{"compound": "HfTiGe", "space_group": "Ima2", "method": "r²SCAN+rVV10", "unit cell volume [Å³]": 211.1, "number of formula units Z": 4}
{"compound": "Mn2NiBaO6", "space_group": "Cmcm", "method": "DFT (PBE)", "unit-cell volume [Å³]": 545.6, "number of atoms in the cell": 40}
{"compound": "Au2In2SnSb", "space_group": "R3m", "method": "r²SCAN+rVV10", "volume of the unit cell (hexagonal axes, 18 atoms) [Å³]": 438.9}
{"compound": "Mg3ZnO4", "space_group": "Pm-3m", "method": "rigid-ion Morse (force field)", "unit-cell volume [Å³]": 75.28, "number of formula units Z": 1, "volume per atom [Å³]": 9.410}
{"compound": "CdGeAs2", "space_group": "Pmn2_1", "method": "SevenNet-l3i5 (machine-learned potential)", "volume of the unit cell (8 atoms) [Å³]": 213.7}
{"compound": "TiSnS2Se2", "space_group": "P2/m", "method": "DFT-LDA", "volume of the conventional unit cell (Z = 1) [Å³]": 127.5}
{"compound": "CdS", "space_group": "R3m", "method": "r2SCAN meta-GGA", "conventional cell volume (hexagonal axes) [Å³]": 764.0, "number of formula units Z": 15, "volume per atom [Å³]": 25.47}
{"compound": "Al4GaN5", "space_group": "I4/m", "method": "DFT (PBEsol)", "cell volume V [Å³]": 170.6, "number of atoms in the cell": 20}